Simulation summary

DFT (r2SCAN) predicts that Zr3NiRh2Zn3 [P-62m] has an average imaginary part of the interband relative permittivity (800–2500 nm) of 47.
DFT (r2SCAN) gives hexagonal Ti6FeTe2 [P-62m] a D(EF) with spin-orbit interaction of 0.74 per eV per atom.
DFT (r2SCAN) predicts that tetragonal Ti5Rh4Pt [P4/mmm] has an avg. Bader charge (Ti) of 1.42 e, an avg. Bader charge (Rh) of -1.42 e and an avg. Bader charge (Pt) of -1.42 e.
r2SCAN with HSE06 band edges predicts that an Al substitutional on Mg in tetragonal ordered Mg0.5Cd0.25Zn0.25S [I-42m] (in the growth that favours it most) has a formation energy in the +1 charge state with the Fermi level at the valence band maximum of -2.26 eV, a formation energy in the 0 charge state with the Fermi level at the valence band maximum of 1.14 eV and a formation energy in the -1 charge state with the Fermi level at the valence band maximum of 5.35 eV.
hybrid DFT (HSE06) gives a Li antisite on the Ta site in rhombohedral ordered LiTa0.25Nb0.75O3 [R3] (remark: further charges may be stable) a donor level (+1/0) above Ev of 1.79 eV, a donor level (+1/0) below Ec of 3.33 eV, a transition level (0/−4) above Ev of 2.16 eV and a transition level (0/−4) below Ec of 2.95 eV.
r2SCAN-L predicts that covellite CuS has a magnetic moment per atom of 0.00 Bohr magnetons per atom.
r2SCAN+rVV10 predicts that monoclinic Y4ZnSe2 [C2/m] has a real part of the dielectric constant at a wavelength of 633 nm of -0.53 and an ε2 at 633 nm of 11.
DFT (r2SCAN) predicts that YVFe4 [F-43m] has a local magnetic moment on Y of -0.35 Bohr magnetons, a local magnetic moment on V of -2.70 Bohr magnetons and a local magnetic moment on Fe of 2.61 Bohr magnetons.
vdW-DF2 gives orthorhombic TiMoPt2Al4 [Pmmm] a formation energy per atom of -0.61 eV atom⁻¹.
hybrid DFT (HSE06) predicts that trigonal ordered Cd0.25Zn0.75S0.75Te0.25 [P3m1] (+1.5% uniaxial strain along [1-100]) has an average volume per atom of 23.7 Å^3/atom.
r2SCAN+rVV10 predicts that orthorhombic Sr2In3Bi3 [Pmmm] has an In 5s electron count per atom (filled states) of 1.5, a normalized first moment of the occupied In 5s projected density of states about EF of -4.80 eV, an In 5p electron count per atom (filled states) of 1.9, a Bi 6s electron count per atom (filled states) of 1.8, a normalized first moment of the occupied Bi 6s projected density of states about EF of -10.81 eV and a Bi 6p electron count per atom (filled states) of 3.5.
r2SCAN+rVV10 gives Cs2KInBi2 [Ibam] an abs(CQ) for K of 2.96 MHz, a highest K NQR frequency of 1.60 MHz, a Vzz at the In nucleus of 1.28 ×10²¹ V/m², a quadrupole asymmetry parameter for indium of 0.51, an abs(CQ) for In of 23.8 MHz and a highest In NQR frequency of 3.89 MHz.